Calculated properties

Calculations on a rock-salt TbAs(100)/cubic ZnS(110) stack with r2SCAN+rVV10 yield a shortest distance across of 2.58 Å and an interface dipole of -0.941 eV.
Calculations on SnPdTe3 (No. 166) with r2SCAN+rVV10 yield a shear modulus of 22 GPa and a Young's modulus of 57 GPa.
With r2SCAN+rVV10 and r2SCAN, we obtain for InSbS (No. 8) a largest longitudinal e of 0.89 C/m², a largest longitudinal d of 24.7 pC/N, a largest shear d of 26.9 pC/N, a size of hydrostatic d of 17.6 pC/N, a largest longitudinal g of 193 mV m/N and a largest thickness coupling k2 of 12.7 %.
Calculations on In2MgSr (No. 63) with r²SCAN yield a mean Bader charge (Sr) of 1.31 e, a mean Bader charge (Mg) of 1.28 e and a mean Bader charge (In) of -1.30 e.
With r²SCAN, we obtain for SnK2O2 (No. 19) an electron Frohlich coupling of 4.29, an electron polaron binding of 157 meV, a hole Frohlich coupling of 4.93, a hole polaron binding of 182 meV, a hole polaron mass of 7.6 m_e and a mean longitudinal polar phonon of 34 meV.
Calculations on LiNa3TeO5 (No. 2) with r²SCAN yield an energy above hull of 0.0 meV/atom, a cohesive energy of 3.88 eV/atom, a density of 4.03 g/cm³ and a formation energy with spin-orbit coupling of -1.749 eV/atom.
With r²SCAN, we obtain for Sn-119 Mossbauer data on SnCo2Fe4Si (No. 115) an isomer shift against CaSnO3 or SnO2 (Sn) of 1.24 mm/s, a quadrupole splitting (Sn) of 0.02 mm/s, a field gradient Vzz (Sn) of -0.27 ×10²¹ V/m² and a field gradient's asymmetry (Sn) of 0.00.
Calculations on CuPt5Y4 (No. 12) with r²SCAN yield a reflectance (450 nm) of 50 %, a reflectance (550 nm) of 46 %, a reflectance (633 nm) of 47 % and a reflectance (650 nm) of 48 %.
Calculations on cubic perovskite NiCaH3 with revTPSS yield a formation energy of -0.40 eV per atom.
Calculations on Nb6LuCl18 (No. 148) with r2SCAN+rVV10 yield a mean phonon frequency of 202 cm-1, a Debye temperature of the mean phonon frequency of 387 K, a widest phonon gap of 25 cm-1, a zero point energy of 37.5 meV/atom and an isochoric specific heat at 298 K of 0.415 J/(g K).
Calculations on NiLiNa3SeO6 (No. 5) with r2SCAN+U yield an effective density of valence states at 300 K of 1e+21 per cm³, a distance to the next valence band of its spin of 0.00 eV and a distance to the valence top of the other spin of 0.44 eV.
Calculations on In3Se2S2 (C2/m) with r²SCAN yield a formation energy of -0.67 eV per atom.
With r²SCAN, we obtain for InTi6Hf (No. 38) a mean Bader basin volume (Hf) of 23.6 Å³, a mean Bader basin volume (Ti) of 16.3 Å³ and a mean Bader basin volume (In) of 26.9 Å³.
Calculations on Fe2K4O5 (No. 14) with HSE06 yield a sizes of the largest moments within atomic spheres (Fe) of 3.68 μB and a sizes of the largest moments within atomic spheres (O) of 0.25 μB.
With r²SCAN, we obtain for Au2PtY (No. 119) an absorption of a small sphere in water (400 to 700 nm) of 13 μm²/μm³ and an absorption of a small sphere in water (700 to 1350 nm) of 5.2 μm²/μm³.
Calculations on Bi2Ni3Se2 (No. 166) with r²SCAN yield a states at the Fermi level of 0.44 per eV per atom.
Calculations on Hf3Sc (No. 194) with r²SCAN yield a wavelength (dip in reflectance) of 650 nm and a reflectance (dip in reflectance) of 48 %.
With r2SCAN+rVV10, we obtain for SrCaMgSbAs (Cmc21) (at 600 K) a lattice thermal conductivity of 1.2 W/(m K), an isotopically pure lattice thermal conductivity of 1.2 W/(m K), a lattice thermal conductivity in 100 nm grains of 0.94 W/(m K), a lattice thermal diffusivity of 0.80 mm²/s, an isochoric heat capacity of 1.44 MJ/(m³ K) and a heat capacity weighted anharmonic linewidth percent of frequency of 3.4.
Calculations on Co4UB (No. 191) with r²SCAN yield a mean interband ε2 from 800 to 2500 nm of 47.
Calculations on Mo2Hg2O7 (No. 2) with r²SCAN yield an electron Frohlich coupling of 2.39, an electron polaron binding of 118 meV, an electron polaron mass of 1.7 m_e, a hole Frohlich coupling of 3.14 and a hole polaron binding of 168 meV.
With r2SCAN+U, we obtain for KNaWF6 (P-31c) a calculated band gap of 2.32 eV.
Calculations on beta-Lu2Si2O7 with r²SCAN yield a Frohlich mass (hole) of 3.7 m_e and a Frohlich mass (electron) of 0.48 m_e.
With PET-OMAD-S (machine-learned potential), we obtain for Al2AgZr (No. 123) a bulk modulus of 105 GPa.
With r2SCAN+U, we obtain for Ti8BaO16 (No. 82) a nearest neighbours (Ti–O) of 1.88 Å and a nearest neighbours (Ba–O) of 2.96 Å.